GeSi3 (No. 156)
functional: LDA
unit-cell volume: 81.22 Å³
number of formula units Z: 1

As3B12BiP6Sb2 (No. 6)
functional: r2SCAN
unit cell volume (Z = 1): 330.0 Å³

Mg2SeTe5Zn4 (No. 156)
functional: PBEsol
unit-cell volume: 342.5 Å³
number of atoms in the cell: 12

NaLa3SnS3 (Pm-3m)
functional: r²SCAN+rVV10
volume of the unit cell: 226.2 Å³
number of atoms in the cell: 8

AsFSe (No. 4)
functional: r²SCAN+D3(BJ)
conventional cell volume: 125.6 Å³
number of formula units Z: 2

BiCdTe3Tl (No. 164)
functional: r²SCAN+rVV10
cell volume (Z = 2): 420.0 Å³

Ru2TaTi (No. 225)
functional: PBE
volume of the conventional unit cell (Z = 4): 245.3 Å³
volume per atom: 15.33 Å³

BBiS4Sr (No. 12)
functional: rev-vdW-DF2
conventional cell volume: 650.5 Å³
number of formula units Z: 4
volume per atom: 23.23 Å³

AsTe (No. 225)
functional: r2SCAN
cell volume V (Z = 4): 205.5 Å³

C15 Pt2Tm
functional: vdW-DF2
volume of the unit cell: 486.7 Å³
number of atoms in the cell: 24

calcium orthostannate (No. 55)
functional: r²SCAN+rVV10
volume of the unit cell (Z = 2): 180.6 Å³
volume per atom: 12.90 Å³

pseudobrookite-type magnesium dititanate
functional: PET-OMat-S+D3(BJ) (machine-learned potential)
unit cell volume (Z = 4): 366.6 Å³

Sn2PN3 (P21)
functional: r2SCAN
unit cell volume (12 atoms): 161.6 Å³

Ga4YZr (No. 119)
functional: r2SCAN
unit-cell volume (24 atoms): 459.6 Å³

Ba2GeSe2Te2 (No. 11)
functional: r²SCAN+rVV10
unit-cell volume (14 atoms): 472.8 Å³

tantalum(V) oxide (No. 55)
functional: MACE-MPA-0 (machine-learned potential)
remark: doubtful: it relaxed to a cell whose proportions differ from the given one's by over 8%
cell volume: 243.2 Å³
number of formula units Z: 2

HgCdZn2S4 (I-42m)
functional: r²SCAN+rVV10
cell volume: 354.1 Å³
number of atoms in the cell: 16
volume per atom: 22.13 Å³

cubic disodium tungstate
functional: PBE+D3
unit cell volume (56 atoms): 759.4 Å³

potassium zirconium fluoride (No. 15)
functional: PBEsol
remark: doubtful
cell volume: 513.0 Å³
number of formula units Z: 4

strontium fluorosilicate (No. 225)
functional: PBEsol
unit cell volume (Z = 4): 550.0 Å³

MoReS8W2 (No. 187)
functional: GFN1-xTB (tight binding)
remark: doubtful: it relaxed to a cell whose proportions differ from the given one's by over 8%
unit cell volume: 207.3 Å³
number of formula units Z: 1
volume per atom: 17.28 Å³

ordered ZnSe0.5Te0.5 (No. 166)
functional: PET-OMAD-S (machine-learned potential)
volume of the conventional unit cell (hexagonal axes, 24 atoms): 490.0 Å³

BiO6RuSc2 (No. 146)
functional: PBE
volume of the unit cell (hexagonal axes): 383.5 Å³
number of formula units Z: 3
volume per atom: 12.78 Å³

F6Mn2V (No. 12)
functional: r2SCAN
volume of the unit cell: 460.4 Å³
number of atoms in the cell: 36